Simulation summary

NbCo$_3$ (P6$_3$mc, no. 186) | AM05 | total spin moment per formula unit 1.79 μB
Sc$_3$RuSi$_3$ (Pnma, no. 62) | DFT-r2SCAN | total spin moment per formula unit 0.00 μB